compound, symmetry, theory, calculated E_g [eV]
Cs2MgAuAs, Cmcm, DFT-HSE06, 0.33
ScHf2Fe9, "R-3m, #166", DFT-r2SCAN, 0.00